Computed values

formula, symmetry, method, formation energy [eV/atom]
Cu2Ag6Zn3Si2, P-43m, r²SCAN, 0.07